* Mg2Pd3Ag [Cmmm]: DFT-r2SCAN G 41.8 GPa, Young's modulus of elasticity 112 GPa, negative ratio of transverse to axial strain 0.34, mass density 8.36 g/cm³, hydrostatic bulk modulus 118 GPa, Ranganathan–Ostoja-Starzewski anisotropy index 2.6
* ZnS [P3m1], neutral S vacancy, site 1a at 0 0 0.34, S-rich: DFT-r2SCAN energy of formation with atoms fixed at their unrelaxed positions 4.60 eV, change in net magnetic moment 0.0 Bohr magnetons